Li2VO3 (C2/c); harmonic phonons (r2SCAN+U, with PBEsol+U's Born charges); vibrational entropy at 298 K by r2SCAN+U 88.8 J/(mol K); lowest phonon among the waves that double the cell (negative if imaginary) by r2SCAN+U 99 cm⁻¹; ratio of the lowest phonon gap's upper edge to its lower (1 if there is no gap) by r2SCAN+U 1.04; highest phonon at Γ without the LO shift by r2SCAN+U 864 cm⁻¹; most imaginary phonon (negative, or 0 if there is none) by r2SCAN+U 0 cm⁻¹; lowest optical phonon at Γ (negative if imaginary) by r2SCAN+U 184 cm⁻¹
PtCuAl2 (P-6m2); PET-OMAD-S (machine-learned potential); entropy at 298.15 K 133.12 J/(mol K)
Li4WO5 (I4); r2SCAN+U, harmonic, at constant volume; harmonic heat capacity at 298 K by r2SCAN+U 183 J/(mol K)
ordered Cd0.75Mg0.25S (P-4m2); PBEsol; lowest optical phonon at the zone centre (negative if imaginary) 47.15 cm⁻¹; mean linear thermal expansion coefficient at 300 K 4.120 10⁻⁶/K; mean Grüneisen parameter at 300 K 0.478; heat capacity at constant pressure at 300 K 45.76 J/(mol K); entropy at 298.15 K 67.30 J/(mol K)